First-principles data

With r2SCAN meta-GGA, we obtain for PdZnInGa (space group I4mm) a CIE 1976 lightness of 86, a color coordinate a* of 0.00, a b* of 2 and a chroma (C*_ab) of 2.

With r2SCAN meta-GGA, we obtain for rhombohedral caesium cadmium nitrite (CsCd(NO2)3) (space group No. 146) a specific isochoric heat capacity c_v at T = 298 K of 0.514 J/g·K.